According to r2SCAN meta-GGA, CuAlGeTe4 (I-4) has an ordinary refractive index of 3.474 and a refractive index for light polarized along the c axis of 3.420.
At the r2SCAN meta-GGA level, Ru2Pt (I4/mmm) shows a lightness (L*) of 91, a colour parameter a* of 0.00, a colour coordinate b* of 4 and a chroma in the CIE L*a*b* colour space of 4.